Computed values

formula, symmetry, functional, result
alpha-CaF2, -, DFT-r2SCAN, unit cell volume (12 atoms) 162.0 Å³; volume per atom 13.50 Å³
Ir5Rh4, "Immm, no. 71", DFT-r2SCAN, unit cell volume (Z = 2) 251.6 Å³
InPd2Sm, "Fm-3m, no. 225", DFT-PBE, volume of the unit cell (16 atoms) 326.7 Å³
rhombohedral Bi2Te3, -, rev-vdW-DF2, cell volume (hexagonal axes) 523.4 Å³; number of atoms in the cell 15